DFT results

crystal; space group; case; method; result
Ni7GaB2; I4/mmm; -; DFT-r2SCAN; "C_abs/V of a small sphere in water (400–700 nm) 16 μm²/μm³; C_abs/V of a small sphere in water (700–1350 nm) 4.0 μm²/μm³"
palmierite-type Ba3Nb2O8; R-3m; Nb 3d5/2 core level; DFT-HSE06; BE relative to the VBM 201.66 eV